r²SCAN, harmonic, at constant volume predicts that Al7C3N3 (P6_3mc, no. 186) has a harmonic heat capacity at 298 K by r2SCAN of 208 J/(mol K).

r²SCAN, harmonic, at constant volume predicts that barium dititanate (BaTi2O5) (Cmce, no. 64) has a harmonic heat capacity at 298 K by r2SCAN of 154.4 J/(mol K).

r²SCAN, harmonic, at constant volume gives MnFeNi2B4 (Pmm2) a harmonic heat capacity at 298 K by r2SCAN of 144.8 J/(mol K).

r²SCAN, harmonic, at constant volume gives Sr5CaRu3H18 (P3m1, no. 156) a harmonic heat capacity at 298 K by r2SCAN of 332 J/(mol K).

r²SCAN, harmonic, at constant volume gives D019 Ni3Sn a harmonic heat capacity at 298 K by r2SCAN of 93.6 J/(mol K). Experimentally, it has a heat capacity of 23.84 cal/(mol K) (300 K).

r²SCAN, harmonic, at constant volume predicts that LaNb2Ge2 (I4/mmm, no. 139) has a harmonic heat capacity at 298 K by r2SCAN of 117.5 J/(mol K).

r²SCAN, harmonic, at constant volume gives W3Si4 (I4/mmm, no. 139) a harmonic heat capacity at 298 K by r2SCAN of 150.5 J/(mol K).

r²SCAN, harmonic, at constant volume predicts that La4ThN5 (I4/m) has a harmonic heat capacity at 298 K by r2SCAN of 227 J/(mol K).

r²SCAN, harmonic, at constant volume gives Cu2SnSe2S (Cmc2_1, no. 36) a harmonic heat capacity at 298 K by r2SCAN of 141.6 J/(mol K).

r²SCAN, harmonic, at constant volume predicts that C40 TaSi2 (P6222) has a harmonic heat capacity at 298 K by r2SCAN of 64.8 J/(mol K). As measured, it has a heat capacity of 65.34 J/(mol K) (298.15 K).

r²SCAN, harmonic, at constant volume predicts that Sc2TeS2 (Fddd, no. 70) has a harmonic heat capacity at 298 K by r2SCAN of 115.5 J/(mol K).

r²SCAN, harmonic, at constant volume predicts that Cs2Tl8Al10HfGe9O40 (P-4, no. 81) has a harmonic heat capacity at 298 K by r2SCAN of 1274 J/(mol K).

r²SCAN, harmonic, at constant volume gives W2Si (I4/mcm, no. 140) a harmonic heat capacity at 298 K by r2SCAN of 66.0 J/(mol K).

r²SCAN, harmonic, at constant volume gives Pd2AuCd (P4/mmm, no. 123) a harmonic heat capacity at 298 K by r2SCAN of 96.8 J/(mol K).

r²SCAN+rVV10, harmonic, at constant volume gives tin (Sn) (I4/mmm, no. 139) a harmonic heat capacity at 298 K by r2SCAN of 24.4 J/(mol K). In experiments on Sn (white tin, I41/amd), the heat capacity is 26.8 J/(mol K) (293 K).

r²SCAN, harmonic, at constant volume predicts that Na3MgP (P4/nmm, no. 129) has a harmonic heat capacity at 298 K by r2SCAN of 117.5 J/(mol K).

r²SCAN+rVV10, harmonic, at constant volume gives La5Sb4Te (Immm) a harmonic heat capacity at 298 K by r2SCAN of 244 J/(mol K).

r²SCAN, harmonic, at constant volume gives MgSnO2F2 (Pmmm, no. 47) a harmonic heat capacity at 298 K by r2SCAN of 116.4 J/(mol K).

r²SCAN, harmonic, at constant volume gives B2 nickel monosilicide (NiSi) a harmonic heat capacity at 298 K by r2SCAN of 45.2 J/(mol K). In the lab, NiSi (Pnma) shows a heat capacity of 10.9 cal/(mol K) (293 K).

r²SCAN, harmonic, at constant volume gives Ca2ScPt7P3 (I-4m2) (element: P) a harmonic heat capacity at 298 K by r2SCAN of 300 J/(mol K).

r²SCAN+rVV10, harmonic, at constant volume gives BiPa2S6 (P-3, no. 147) a harmonic heat capacity at 298 K by r2SCAN of 208.8 J/(mol K).

r²SCAN, harmonic, at constant volume predicts that CsHf2N3 (P-3m1, no. 164) has a harmonic heat capacity at 298 K by r2SCAN of 120.6 J/(mol K).

r²SCAN+rVV10, harmonic, at constant volume gives BNSe (P21) a harmonic heat capacity at 298 K by r2SCAN of 43.2 J/(mol K).

r²SCAN+rVV10, harmonic, at constant volume gives CdAlAsSe (R3m) a harmonic heat capacity at 298 K by r2SCAN of 93.6 J/(mol K).

r²SCAN, harmonic, at constant volume gives Mg2HfIr2Ag (P4/mmm, no. 123) a harmonic heat capacity at 298 K by r2SCAN of 141.0 J/(mol K).

r²SCAN, harmonic, at constant volume predicts that BGGSe (BaGa2GeSe6) (P1, no. 1) has a harmonic heat capacity at 298 K by r2SCAN of 236 J/(mol K).

r²SCAN, harmonic, at constant volume predicts that Sr3Al3N5 (P-1, no. 2) has a harmonic heat capacity at 298 K by r2SCAN of 204 J/(mol K).

r²SCAN, harmonic, at constant volume predicts that ordered Mg0.5Hg0.25Zn0.25S (I-42m, no. 121) (element: Zn) has a harmonic heat capacity at 298 K by r2SCAN of 44.8 J/(mol K).

r²SCAN, harmonic, at constant volume predicts that Pd3Te2 (Cmcm, no. 63) has a harmonic heat capacity at 298 K by r2SCAN of 122.0 J/(mol K).

r²SCAN, harmonic, at constant volume gives Tb2FeGa6 (Fm-3m) a harmonic heat capacity at 298 K by r2SCAN of 214.2 J/(mol K).

r²SCAN, harmonic, at constant volume predicts that ZnTi4N3 (P6_3/mmc, no. 194) has a harmonic heat capacity at 298 K by r2SCAN of 153.6 J/(mol K).

r²SCAN, harmonic, at constant volume gives Y5In2O2 (Imma, no. 74) a harmonic heat capacity at 298 K by r2SCAN of 207.9 J/(mol K).